DFT (r2SCAN) gives tetragonal ruthenium copper aluminum silicide (RuCu2AlSi) [#107] a net magnetic moment of 0.00 μB/atom.

DFT (PBEsol) predicts that monoclinic Ag4AlGa3Se4Te4 [#5] has a formation energy of -0.33 eV/atom.

rev-vdW-DF2 predicts that rhombohedral Bi2In2P2Se3 [#160] has a formation energy of -0.21 eV/atom.

Experimentally, GeO2 (P3121) has a density of 4.25 g/cm³ (hexagonal, 298 K) and a cohesive energy of 4.9094 eV per atom (hexagonal, 0 K). r2SCAN+rVV10 predicts that hexagonal GeO2 has a density of 4.39 g/cm³ and a cohesive energy of 5.05 eV/atom.

DFT (PBE) gives rhombohedral tantalum rhenium oxide (Ta2Re3O15) [#166] a formation energy of -2.02 eV/atom.

When SnO (tetragonal, P4/nmm) is measured, the formation enthalpy is -286 kJ/mol. optB86b-vdW gives SnO [P63cm] a formation energy of -1.29 eV/atom.

r2SCAN+rVV10 predicts that monoclinic Cs3ScICl5 [#15] has a formation energy of -2.35 eV/atom.

DFT (PBE) gives Ba2Pt [Pnnm] a density of 5.92 g/cm³, an energy above competing phases of -49 meV/atom, a cohesive energy of 3.77 eV/atom and a states at Fermi level of 0.37 per eV per atom.

an optimally tuned hybrid (PBE-based, with a spin-orbit correction) gives rhombohedral AlGeSe [#166] a calculated excess of the least direct gap over the band gap, by the optimally tuned hybrid of 0.34 eV.

r2SCAN, of the electrons alone, at long wavelengths gives hexagonal Cs-Pt compound Cs2Pt [#194] a refractive index of 2.496 and a birefringence of 0.120.

r2SCAN+rVV10 gives trigonal indium nitride (In5N3) [#156] a density of 6.98 g/cm³, a cohesive energy of 3.52 eV/atom and a states at Fermi level of 0.176 per eV per atom.

DFT (r2SCAN) gives cubic Co-Al compound CoAl2 [#225] a density of 4.24 g/cm³, a cohesive energy of 4.16 eV/atom and a states at Fermi level of 0.63 per eV per atom.

DFT (LDA) gives Nowotny–Juza LiZnAs a mean electron effective mass of 0.06 m_e.

r2SCAN+rVV10 gives TaNb3 [Fm-3m] a density of states within about 0.4 eV of the Fermi level of 1.337 states/eV per atom.

r2SCAN+rVV10 gives tetragonal Cs2SnBr2Cl2 [#139] a calculated band gap of 1.60 eV.

DFT (r2SCAN) predicts that trigonal Ba-Y-Cu compound Ba6YCu3 [#164] has a volume of 43.9 Å³/atom.